DFT results

derived from G0W0 from r2SCAN run on InGa3SeS3 (P3m1), start: r²SCAN finished: calculated absolute deviation of the G₀W₀ quasiparticle gap from 2.3 eV = 0.12 eV
derived from G0W0 from r2SCAN run on Na4SrP2 (R-3m), start: r²SCAN finished: calculated absolute deviation of the G₀W₀ quasiparticle gap from 2.3 eV = 0.34 eV